Simulation summary

When Pd₃BiSb₂ (space group Cmcm, no. 63) is calculated with r2SCAN, the DOS at EF is 0.42 per eV per atom.
When the (0 1 0) face of MgMn₂Se₃ (space group Immm, no. 71) (MgMn₂Se₃-terminated, with MgMn₂Se₃ beneath, from the bulk band edges) is calculated with HSE06, the surface electron affinity (EA) is 2.81 eV.
When α-cadmium phosphide (space group P4₂/nmc, no. 137) (at the r²SCAN equilibrium geometry) is calculated with r2SCANh, the computed bandgap energy is 0.82 eV. In experiments on it, the band gap is 0.55 eV (bulk).
When CaSc₅V₃ (space group P2₁/c, no. 14) is calculated with r2SCAN, the average volume per atom is 22.4 A^3/atom.
When Mo₃C₂H (space group P6̄m2, no. 187) is calculated with r2SCAN, the G-modulus is 210 GPa and the Young's modulus E is 519 GPa.
We ran r2SCAN on Tl₂ThTeO₆ (space group Fm3̄m, no. 225) and found that its number of electrons in occupied 5f states per Th atom is 0.7, its DOS-weighted average of E − E_VBM over occupied Th 5f states is -2.77 eV, its number of electrons in occupied 5s states per Te atom is 0.7, its DOS-weighted average of E − E_VBM over occupied Te 5s states is -9.76 eV, its number of electrons in occupied 5p states per Te atom is 1.2 and its DOS-weighted average of E − E_VBM over occupied Te 5p states is -5.81 eV.
We ran r2SCAN+rVV10 on a random alloy of In0.875Co0.125Sb (space group F-43m) and found that its average magnitude of the local Co spin moment (atomic spheres) is 1.98 μB.
When the (1 1 0) face of melilite-type Ba₂CuGe₂O₇ (Ba-terminated, with 2 O beneath, from the bulk band edges) is calculated with r2SCAN, the E_vac − E_VBM is 4.04 eV.
When Pd₂Au₂Sn (space group Imma, no. 74) is calculated with r2SCAN, the palladium 4d density of states at the Fermi energy per eV per palladium atom is 0.33, the gold 5d density of states at the Fermi energy per eV per gold atom is 0.11, the tin 5s density of states at the Fermi energy per eV per tin atom is 0.12 and the tin 5p density of states at the Fermi energy per eV per tin atom is 0.59.
We ran HSE06 on Na on Cd's site next to Na on Cd's site in zinc-blende CdTe (space group F-43m) (remark: a lower state of Na_Cd–Na_Cd(0) may be missing) and found that its total magnetisation (charge state 0) is 0 μB.
We ran r2SCAN+rVV10 on PdPS (space group Pbcn) and found that its energy above the hull (EAH) is 0.0 meV per atom, its cohesive energy is 4.20 eV atom⁻¹ and its mass per unit volume is 5.18 g/cm³. Experimentally, PdPS (Pbcn) has a density of 5.23 g/cm³ (PdPS type, 298 K, X-ray density).
We ran r2SCAN on FeNiPt₆ (space group P4/mmm, no. 123) and found that its minimum iron–platinum bond distance d_min is 2.73 Å, its distance between nearest platinum atoms is 2.73 Å and its minimum nickel–platinum bond distance d_min is 2.74 Å.
When GdCu₁₆Cd₈Sn₇Te₂₃S₈I (space group P1, no. 1) is calculated with r2SCAN+rVV10, the formation energy is -0.34 eV atom⁻¹.
We ran r2SCAN on Ti₄Co₇Ge₆ (space group Im3̄m, no. 229) and found that its average volume per atom is 13.0 A^3/atom.
When hole carriers in Cu₂WO₄ (space group P1̄, no. 2) is calculated with HSE06 with spin–orbit coupling (remark: The holes are so heavy that they may hop rather than move in bands, which the calculation assumes), the peak thermoelectric power factor per relaxation time at 300 K is 5.2 ×10¹⁰ W/(m K² s), the peak thermoelectric power factor per relaxation time at 600 K is 4.2 ×10¹⁰ W/(m K² s) and the peak thermoelectric power factor per relaxation time at 900 K is 4.3 ×10¹⁰ W/(m K² s).
We ran r2SCAN on La₂CoNi₃P₄ (space group P4̄m2, no. 115) and found that its formation energy is -1.04 eV atom⁻¹.
We ran r2SCAN on the (101) surface of Ag2CdSiS4 (space group Pc) and found that its γ_surf is 0.41 J/m².
When FeNF₂ (space group C2/m, no. 12) is calculated with r2SCAN+U+rVV10, the elastic constant C44 is 29.5 GPa, the elastic constant C55 is 1.0 GPa, the elastic constant C66 is 2.8 GPa, the elastic constant C15 is 0.3 GPa, the elastic constant C25 is -0.7 GPa and the elastic constant C35 is -1.7 GPa.
When SrLaAl₃O₇ (space group Cmm2, no. 35) is calculated with r2SCAN, the max. polar LO freq. is 960 cm^-1.
When ZrTi₅S₈ (space group Cmmm, no. 65) is calculated with r2SCAN, the computed bandgap energy is 0.00 eV.
When Be_{Al} in Mg₂Al₂Se₅ (space group P3̄m1, no. 164) (in the growth environment that most promotes this defect) is calculated with r2SCAN+rVV10 with HSE06 band edges (remark: further charges may be stable), the ΔEf(q = +1) with the Fermi energy at the VBM is 1.28 eV, the ΔEf(q = 0) with the Fermi energy at the VBM is 0.36 eV and the ΔEf(q = -1) with the Fermi energy at the VBM is 0.93 eV.
When Ta₄W₅ (space group P3̄m1, no. 164) is calculated with r2SCAN, the plasma frequency is 6.51 eV, the square root of the mean-square Fermi velocity is 6.72 ×10⁵ m/s, the product of resistivity and mean free path is 8.53 ×10⁻¹⁶ Ω m², the smallest intraband plasma frequency is 6.04 eV, the largest principal plasma frequency is 6.73 eV and the ρλ product along the best axis is 8.12 ×10⁻¹⁶ Ω m².
We ran r2SCAN with HSE06 band edges on Vac_{Rh} in rhodium trifluoride (RhF₃) (space group R3̄c, no. 167) and found that its N_unpaired (q = +1) is 4, its N_unpaired (q = 0) is 3, its N_unpaired (q = -1) is 2, its N_unpaired (q = -2) is 1 and its N_unpaired (q = -3) is 0.00.
When Ca₂NI (space group R3̄m, no. 166) is calculated with r2SCAN+rVV10, the formation energy is -1.42 eV atom⁻¹.